r2SCAN run on Ag4Zn4Al in I4/mmm finished: cell volume V (18 atoms) = 279.2 Å³
LDA run on CdI2-type vanadium ditelluride (remark: doubtful) finished: cell volume V (Z = 1) = 67.81 Å³
r2SCAN+D3(BJ) run on Hf3TiSe8 in R-3m finished: cell volume V (hexagonal axes) = 897.8 Å³, number of formula units Z = 3, volume per atom = 24.94 Å³
r2SCAN run on La3MgSb2 in No. 115 finished: cell volume V (6 atoms) = 191.6 Å³, volume per atom = 31.93 Å³
r2SCAN run on IrNiSi in No. 129 finished: cell volume V = 73.72 Å³, number of formula units Z = 2
MACE-MPA-0 (machine-learned potential) run on L12 LaPb3 in No. 221 finished: cell volume V = 121.9 Å³, number of formula units Z = 1, volume per atom = 30.46 Å³
PBE run on SrGa4 in No. 139 finished: cell volume V (Z = 2) = 218.1 Å³
r2SCAN run on W4GeSi5 in No. 51 finished: cell volume V = 277.6 Å³, number of formula units Z = 2
OFR2 run on Pt in R-3m finished: cell volume V (hexagonal axes) = 136.6 Å³, number of atoms in the cell = 9
AM05 run on YAu2Ga3 in No. 191 finished: cell volume V (Z = 1) = 110.2 Å³, volume per atom = 18.37 Å³
r2SCAN run on Co2Ni3Al4 in No. 12 finished: cell volume V = 419.8 Å³, number of atoms in the cell = 36, volume per atom = 11.66 Å³
LDA run on MnIrTe in No. 216 finished: cell volume V = 222.4 Å³, number of formula units Z = 4, volume per atom = 18.54 Å³
r2SCANh run on CdZnHg2Se3Te in No. 8 finished: cell volume V (16 atoms) = 461.6 Å³, volume per atom = 28.85 Å³
PBEsol run on Fr3KBr4 in No. 65 finished: cell volume V (Z = 2) = 734.9 Å³
PBEsol run on GeBi2S2Te2 in No. 119 finished: cell volume V (Z = 2) = 380.8 Å³, volume per atom = 27.20 Å³
PET-OMAD-S (machine-learned potential) run on gallium antimonide in No. 123 finished: cell volume V = 45.79 Å³, number of formula units Z = 1
PBE run on hafnium titanate in No. 12 finished: cell volume V = 314.7 Å³, number of atoms in the cell = 24
LDA run on YRh2Sn in No. 139 finished: cell volume V = 137.8 Å³, number of atoms in the cell = 8
PET-MAD-S 1.6 (machine-learned potential) run on TiAgAl2 in P3m1 finished: cell volume V (Z = 1) = 66.08 Å³, volume per atom = 16.52 Å³
r2SCAN run on Rb3Tl3PtO8 in No. 166 finished: cell volume V (hexagonal axes) = 774.0 Å³, number of atoms in the cell = 45
r2SCAN+rVV10 run on Al(NO3)2F in No. 15 finished: cell volume V = 446.0 Å³, number of formula units Z = 4
optB88-vdW run on 3C-gallium phosphide finished: cell volume V = 170.2 Å³, number of atoms in the cell = 8, volume per atom = 21.28 Å³
PET-MAD-S 1.6 (machine-learned potential) run on Hf2ZrVN4 in P-6m2 finished: cell volume V (8 atoms) = 87.01 Å³, volume per atom = 10.88 Å³
MACE-MPA-0 (machine-learned potential) run on hafnium indium carbide MAX phase finished: cell volume V (Z = 2) = 141.8 Å³
r2SCAN run on NbRh in No. 38 finished: cell volume V = 189.2 Å³, number of formula units Z = 6
r2SCAN run on Zr3Ru2Si4 in C2/m finished: cell volume V = 295.8 Å³, number of atoms in the cell = 18
r2SCAN run on CuGaTeSe in No. 9 finished: cell volume V = 391.8 Å³, number of formula units Z = 4, volume per atom = 24.49 Å³
PBE run on SrTaH3 in No. 221 finished: cell volume V (5 atoms) = 61.20 Å³
PBE run on Hf2N in P42/mnm finished: cell volume V (6 atoms) = 93.33 Å³
r2SCAN run on Ca4PtBi in No. 15 finished: cell volume V (Z = 4) = 763.4 Å³, volume per atom = 31.81 Å³
PBEsol run on Cr2Ir2C in No. 12 finished: cell volume V (10 atoms) = 111.6 Å³, volume per atom = 11.16 Å³
PBEsol run on Sr3SnHf2O9 in No. 65 finished: cell volume V = 408.8 Å³, number of formula units Z = 2, volume per atom = 13.63 Å³